First-principles data

| compound | symmetry | method | remark | result |
|---|---|---|---|---|
| Mg<sub>2</sub>RhSn<sub>2</sub> | C2/m, monoclinic | DFT (r2SCAN) | - | C<sub>11</sub> 114 GPa; C<sub>12</sub> 46.9 GPa; C<sub>13</sub> 54.9 GPa; C<sub>22</sub> 74.3 GPa; C<sub>23</sub> 54.6 GPa; C<sub>33</sub> 73.7 GPa |
| PdTeI6 | C2/m | r²SCAN+rVV10 | - | mean Pd Bader volume 20.2 Å3; mean Te Bader volume 23.3 Å3; mean I Bader volume 45.3 Å3 |
| bilayer TaCoTe2 | - | r²SCAN+rVV10 | this method failed a lab check: work of separation | ideal work of separation 0.384 J/m² |
| Sc<sub>3</sub>Ir<sub>2</sub>In<sub>4</sub> | P-6, hexagonal | DFT (r2SCAN) | - | bulk modulus K 98 GPa |